{"compound": "EuMnSi", "space_group": "#129", "method": "r²SCAN", "mass density [g/cm³]": 6.02, "cohesive energy (E_coh) [eV per atom]": 3.89, "density of states at the Fermi level [per eV per atom]": 0.503}
{"compound": "CuMn₂F₆", "space_group": "#5", "method": "r²SCAN", "mass density [g/cm³]": 4.35, "cohesive energy (E_coh) [eV per atom]": 4.25}
{"compound": "NbBeB", "space_group": "P63/mmc", "method": "GGA-PBE", "mass density [g/cm³]": 6.18, "E_hull (compound itself excluded from the hull) [meV atom⁻¹]": 9, "cohesive energy (E_coh) [eV per atom]": 6.32, "density of states at the Fermi level [per eV per atom]": 0.13}
{"compound": "sodium yttrium carbonate", "space_group": "#115", "method": "r²SCAN", "mass density [g/cm³]": 2.16, "E_hull (compound itself excluded from the hull) [meV atom⁻¹]": 25, "cohesive energy (E_coh) [eV per atom]": 6.00}
{"compound": "Lu4Se3S", "space_group": "Pm-3m", "method": "r²SCAN", "mass density [g/cm³]": 9.41, "E_hull (compound itself excluded from the hull) [meV atom⁻¹]": 59, "cohesive energy (E_coh) [eV per atom]": 5.30, "density of states at the Fermi level [per eV per atom]": 0.45}
{"compound": "strontium hydroxyfluoride", "space_group": "#8", "method": "r2SCAN+rVV10", "mass density [g/cm³]": 4.21, "E_hull (compound itself excluded from the hull) [meV atom⁻¹]": 46, "cohesive energy (E_coh) [eV per atom]": 4.82}
{"compound": "InSiAsO₆", "space_group": "#149", "method": "r²SCAN", "mass density [g/cm³]": 5.81, "E_hull (compound itself excluded from the hull) [meV atom⁻¹]": 18, "cohesive energy (E_coh) [eV per atom]": 5.05}
{"compound": "BaGeSi₃O₉", "space_group": "#188", "method": "GGA-PBEsol", "mass density [g/cm³]": 4.03}
{"compound": "CsBOS", "space_group": "Pnma", "method": "r2SCAN+rVV10", "mass density [g/cm³]": 3.43, "cohesive energy (E_coh) [eV per atom]": 5.03}
{"compound": "BaCrH₃", "space_group": "#221", "method": "r2SCAN+rVV10", "mass density [g/cm³]": 4.78, "E_hull (compound itself excluded from the hull) [meV atom⁻¹]": 144, "cohesive energy (E_coh) [eV per atom]": 2.92, "density of states at the Fermi level [per eV per atom]": 0.19}
{"compound": "HfTaC₂", "space_group": "#123", "system": "(1,1) superlattice", "method": "GGA-PBEsol", "mass density [g/cm³]": 13.84, "avg. NN distance rNN [angstrom]": 2.250, "lattice parameter a [angstrom]": 3.198, "length of lattice vector c [angstrom]": 4.500, "mean interatomic distance between tantalum and its 6 nearest neighbouring atoms [angstrom]": 2.257, "mean interatomic distance between hafnium and its 6 nearest neighbouring atoms [angstrom]": 2.257, "lab value": "Ta0.5Hf0.5C (alloy, rock salt, Fm-3m): density 13.6 g/cm³ (X-ray diffraction)"}
{"compound": "Mn₃Fe₂Ti₃O₁₂", "space_group": "#1", "method": "r2SCAN+U", "mass density [g/cm³]": 4.75, "E_hull (compound itself excluded from the hull) [meV atom⁻¹]": 25}
{"compound": "CsCuPd₂S₄", "space_group": "#65", "method": "r²SCAN", "mass density [g/cm³]": 4.22, "E_hull (compound itself excluded from the hull) [meV atom⁻¹]": 37, "cohesive energy (E_coh) [eV per atom]": 3.68}
{"compound": "NiPo₂Cl", "space_group": "#166", "method": "r²SCAN", "mass density [g/cm³]": 8.50, "E_hull (compound itself excluded from the hull) [meV atom⁻¹]": 75, "cohesive energy (E_coh) [eV per atom]": 2.94, "density of states at the Fermi level [per eV per atom]": 0.35}
{"compound": "BaCu2O2F2", "space_group": "I41", "method": "r²SCAN", "mass density [g/cm³]": 5.59, "E_hull (compound itself excluded from the hull) [meV atom⁻¹]": 260, "cohesive energy (E_coh) [eV per atom]": 4.43}
{"compound": "Na2MgGeO4", "space_group": "Pc", "method": "GGA-PBE", "mass density [g/cm³]": 3.09, "E_hull (compound itself excluded from the hull) [meV atom⁻¹]": -16, "cohesive energy (E_coh) [eV per atom]": 4.50}
{"compound": "lead zirconate", "space_group": "#161", "method": "r²SCAN", "mass density [g/cm³]": 7.89, "E_hull (compound itself excluded from the hull) [meV atom⁻¹]": 33, "cohesive energy (E_coh) [eV per atom]": 6.12, "lab value": "PbZrO3 (Pbam): density 8.3 g/cm³"}
{"compound": "PbCu₂O₂", "space_group": "#15", "method": "r2SCAN+rVV10", "mass density [g/cm³]": 8.31, "E_hull (compound itself excluded from the hull) [meV atom⁻¹]": 15, "cohesive energy (E_coh) [eV per atom]": 4.22}
{"compound": "silica", "space_group": "#141", "method": "r²SCAN", "mass density [g/cm³]": 1.65, "E_hull (compound itself excluded from the hull) [meV atom⁻¹]": 21, "cohesive energy (E_coh) [eV per atom]": 6.45, "lab value": "SiO2 (hexagonal): density 2650 kg/m³ (298 K); SiO2 (phase not stated): cohesive energy 433 kcal/mol"}
{"compound": "Ag₂FeCl₄", "space_group": "#65", "method": "r2SCAN+rVV10", "mass density [g/cm³]": 4.32, "E_hull (compound itself excluded from the hull) [meV atom⁻¹]": 28, "cohesive energy (E_coh) [eV per atom]": 3.21}
{"compound": "La₂MnFeSi₄", "space_group": "#38", "method": "r²SCAN", "mass density [g/cm³]": 5.45, "E_hull (compound itself excluded from the hull) [meV atom⁻¹]": 15, "cohesive energy (E_coh) [eV per atom]": 4.91, "density of states at the Fermi level [per eV per atom]": 0.46}
{"compound": "MnRuOs₃", "space_group": "#63", "method": "r²SCAN", "mass density [g/cm³]": 17.72, "E_hull (compound itself excluded from the hull) [meV atom⁻¹]": 52, "cohesive energy (E_coh) [eV per atom]": 6.77, "density of states at the Fermi level [per eV per atom]": 0.60}
{"compound": "ReMnB₄", "space_group": "#187", "method": "r²SCAN", "mass density [g/cm³]": 9.29, "E_hull (compound itself excluded from the hull) [meV atom⁻¹]": 64, "cohesive energy (E_coh) [eV per atom]": 6.26, "density of states at the Fermi level [per eV per atom]": 0.22}
{"compound": "LiCrTe₂", "space_group": "#164", "method": "r²SCAN", "mass density [g/cm³]": 5.54, "E_hull (compound itself excluded from the hull) [meV atom⁻¹]": -17, "cohesive energy (E_coh) [eV per atom]": 3.15}